Formula & Space group & System & Functional & Remark & Result \\
\hline
(1 0 1)-oriented As4 Si1 Sn1 Zn2 surface & I-4, #82 & terminated by As over Zn, from the bulk band edges & r2SCAN meta-GGA & - & surface ionization energy 5.06 eV \\
As2 Bi1 La6 Se3 & C2/m, #12 & - & r2SCAN+rVV10 & - & occupation n_5d per La atom 2.0; occupation n_4f per La atom 0.2; normalized first moment of the occupied La 4f projected density of states about EF -2.23 eV; occupation n_6s per Bi atom 1.5; normalized first moment of the occupied Bi 6s projected density of states about EF -10.83 eV; occupation n_6p per Bi atom 3.6 \\
C2A & Ima2, #46 & point defect La_Ca, at the allowed chemical potentials that minimize its formation energy & r2SCAN with HSE06 band edges & further charges may be stable & ΔEf(q = +1) with the Fermi energy at the VBM -2.93 eV \\
Sc4BS3 & Cmmm & - & r2SCAN, harmonic & - & lowest zone-centre optical mode frequency calculated with r2SCAN (negative if imaginary) 161 1/cm; largest vibrational wavenumber at the Brillouin-zone centre (r2SCAN, LO shift omitted) 506 1/cm; r2SCAN minimum phonon frequency ω_min over cell-doubling modes (< 0 if imaginary) 108 1/cm; largest imaginary phonon frequency (r2SCAN, given as negative, 0 if none) 0 1/cm; upper limit of the r2SCAN phonon spectrum 523 1/cm; ⟨ωph⟩ (r2SCAN) 267 1/cm \\
monoclinic potassium trifluorochromate(II) & - & - & r2SCAN+U & - & energy above hull (E_hull) 43 meV atom⁻¹; calculated density 3.38 g/cm³ \\
ordered Sc0.5Al0.5N & Pmc21, #26 & point defect C_N, 2a position with (x, y, z) = (0, 0.18, 0.56) & r2SCAN with HSE06 band edges & - & zero-phonon line for electron capture in charge state 0 2.57 eV; structural relaxation energy after a defect of charge 0 captures an electron 0.62 eV; average phonon energy for electron capture in charge state 0 66 meV; Huang–Rhys factor S (lower bound, electron capture, q = 0) 9.3; classical barrier for nonradiative electron capture in the 0 charge state 1.54 eV; peak emission energy Eem for electron capture at charge 0 (if radiative) 1.95 eV \\
selenium(IV) fluoride & P21, #4 & - & vdW-DF-cx & doubtful: it relaxed to a cell whose proportions differ from the given one's by over 8% & lowest zone-centre optic mode frequency (negative when imaginary) 48.44 1/cm \\
Bi2 Pd9 Zr1 & P4/mmm, #123 & - & r2SCAN meta-GGA & - & reflectance (λ = 450 nm) 57 %; reflectance (λ = 550 nm) 61 %; reflectance (λ = 633 nm) 61 %; reflectance (λ = 650 nm) 61 % \\
(1 0 1)-oriented Hg2 P4 Si1 Sn1 surface & I-4, #82 & terminated by a half layer of P over Hg, P and Sn, from the bulk band edges & HSE06 hybrid DFT & - & CBM depth below vacuum 3.85 eV \\
Fr3 H1 I2 & P-3m1, #164 & - & HSE06 hybrid DFT & - & single-crystal elastic constant C33 12.75 GPa; single-crystal elastic constant C44 6.34 GPa; Poisson's ratio νH in the Hill approximation 0.297; polycrystalline P-wave velocity 1.616 km/s; polycrystalline transverse sound velocity 0.868 km/s; Debye temperature from elastic constants 76.56 K \\
Ac1 Ag1 K1 Sc1 Se4 & P2/m, #10 & - & HSE06 hybrid DFT & - & average electron effective mass 0.52 m₀ \\
amorphous Al2O3 & - & Se on Al's site & HSE06 hybrid DFT & this method missed its lab check; a learned potential made the glass; only 3 of 6 sites gave a value & σ[ε_vert(+1→0) − E_VBM] over sites 0.29 eV \\
Co3 Fe1 P4 & Pm, #6 & - & r2SCAN meta-GGA & - & principal EFG component Vzz at the Fe site 2.19 ×10²¹ V/m²; asymmetry parameter of the electric field gradient at Fe 0.48 \\
V5Ru6Zn & Immm & - & r2SCAN meta-GGA & - & magnetisation μ0M 0.15 T; spin polarization P at the Fermi energy 63 % \\
CuCrO2 & R-3m & - & r2SCAN+U & - & principal EFG component Vzz at the Cu site -7.98 ×10²¹ V/m²; asymmetry parameter of the electric field gradient at Cu 0.00; magnitude of the Cu quadrupole coupling constant 42.4 MHz; highest-frequency Cu NQR line 21.2 MHz; principal EFG component Vzz at the Cr site 1.48 ×10²¹ V/m²; asymmetry parameter of the electric field gradient at Cr 0.32 \\
Ag3 Al1 Te4 & I-42m, #121 & - & r2SCAN+rVV10 & - & interband imaginary permittivity ε″ at 3 eV 1.2; interband imaginary permittivity ε″ at 5 eV 11 \\
SrSn3Se4 & Pm & - & r2SCAN+rVV10 & - & energy above hull (E_hull) 31 meV atom⁻¹; E_coh 3.82 eV/atom; calculated density 5.69 g/cm³; ΔHf (incl. SOC) -0.917 eV/atom \\
Pd2Mg3 & P-3m1 & - & SG4 & - & single-crystal elastic constant C33 138.5 GPa; single-crystal elastic constant C44 30.64 GPa; Poisson's ratio νH in the Hill approximation 0.317; polycrystalline P-wave velocity 4.782 km/s; polycrystalline transverse sound velocity 2.474 km/s; Debye temperature from elastic constants 311.7 K \\
C1 Si1 Ti3 & Cmcm, #63 & point defect Zr_Ti (14-fold site), 1 out of 18 & N12 & - & density of states N(E) averaged over approximately EF ± 0.4 eV 0.633 states/eV per atom \\
Br6 K1 Li1 Ru1 & P312, #149 & - & r2SCAN+rVV10 & - & average electron effective mass 10.00 m₀ \\
DySbTe3 & R3m & - & r2SCAN+rVV10 & 4f moments left out & magnetization M 0.00 μB per atom \\
Be1 Br5 Cs3 & I4/mcm, #140 & - & r2SCAN+rVV10 & - & energy above hull (E_hull) 3 meV atom⁻¹; E_coh 3.33 eV/atom; calculated density 4.11 g/cm³ \\
Ti2SiN & P63/mmc & - & r2SCAN meta-GGA & - & shortest Ti–N bond length 2.09 Å; shortest Ti–Si bond length 2.64 Å \\
Al1 In2 P3 & I-4m2, #119 & - & HSE06 hybrid DFT & - & calculated band-gap energy 2.10 eV \\